DFT results

When rock-salt EuS is calculated with r2SCAN0, the Γ-point TO mode frequency is 175 cm^-1. In the lab, it shows a zone-centre TO phonon of 178.4 cm⁻¹ (cubic, IR measurement).
We ran PET-MAD, harmonic, on a structure that the potential relaxed and DFT didn't on NaI [Fm-3m] and found that its Γ-point TO mode frequency is 116 cm^-1. As measured, it has a zone-centre TO phonon of 117 cm⁻¹ (infrared reflectivity oscillator fit).
We ran B3LYP on ZnAl2O4 spinel [Fd-3m] (remark: the highest polar mode's) and found that its Γ-point TO mode frequency is 639 cm^-1.